First-principles data

Co2Na5O5 [C2/c] by r2SCAN+U → highest spin moment in any atom-centred sphere 2.72 Bohr magnetons, avg. spin splitting (VBM − 1 eV to VBM) 0.014 eV, average spin splitting within 1 eV above the conduction band minimum 0.019 eV, ΔE (lowest non-altermagnetic order minus lowest altermagnetic order) 0.5 meV per magnetic atom